monoclinic Sc5Si4 (No. 12) was studied in PET-MAD-S 1.6 (machine-learned potential), where its bulk modulus equals 86 GPa.
cubic Y3Co4Ga4 (No. 217) was studied in r2SCAN meta-GGA, where its bulk modulus equals 91 GPa.
Within SevenNet-l3i5 (machine-learned potential), tetragonal Ru5Mo3 (No. 123) (remark: doubtful: the cell is unstable against strain in DFT) is found to have a bulk modulus of 286 GPa.
Within r2SCAN meta-GGA, Ca2Pd3CuSi4 (P-4m2) is found to have a bulk modulus of 110 GPa.